When tetragonal Ag2Sr3O4Cl2 in #139 is calculated with DFT-r2SCAN, the magnetic moment is 0.00 μB/formula unit.
We ran DFT-PBE on tetragonal Cd2Y in #139 and found that its magnetic moment is 0.00 μB per formula unit.
When ScTe in Fm-3m is calculated with r2SCAN+rVV10, the total spin moment per formula unit is 0.00 μB.
When tetragonal PtMnTi in #129 is calculated with DFT-r2SCAN (remark: the magnetic order is undecided), the total magnetic moment per formula unit is 0.44 μB.
When Na3CrH6 in R-3 is calculated with DFT-r2SCAN, the total magnetization is 3.0 μB per formula unit.
We ran r2SCAN+rVV10 on InSe in P-3m1 and found that its total magnetic moment is 0.00 μB per formula unit.
When CsAgCl2 in I4/mcm is calculated with r2SCAN+rVV10, the net magnetic moment is 0.00 μB per formula unit.
We ran DFT-PBEsol on tetragonal hafnium tetraboride (HfB4) in #127 and found that its total spin moment per formula unit is 0.00 μB.
We ran DFT-r2SCAN on tetragonal CuUC2 in #129 (remark: another spin order may be lower) and found that its magnetic moment is 1.05 μB/formula unit.
We ran r2SCAN+D4 on monoclinic metaarsenous acid (HAsO2) in #7 and found that its total magnetic moment per formula unit is 0.00 μ_B.
When orthorhombic Mo9P in #25 is calculated with DFT-PBE, the total spin moment is 0.00 μB/formula unit.
We ran DFT-PBE on hexagonal AlMn2Hf3C5 in #194 (remark: another spin order may be lower) and found that its magnetic moment per formula unit is 2.63 μB.
When tetragonal TiNdLiO4 in #129 is calculated with DFT-r2SCAN (remark: 4f moments left out), the total magnetic moment per formula unit is 0.00 μB.
We ran DFT-r2SCAN on hexagonal Sn6Mn6Hf in #191 and found that its magnetic moment per formula unit is 0.00 μB.
We ran r2SCANh on monoclinic PbCe2C2 in #15 (remark: the magnetic order is undecided) and found that its total magnetic moment is 0.00 μB/formula unit.
We ran DFT-r2SCAN on rhombohedral neodymium iridate (Nd2Ir2O7) in #148 (remark: 4f moments left out) and found that its magnetic moment per formula unit is 0.00 μB.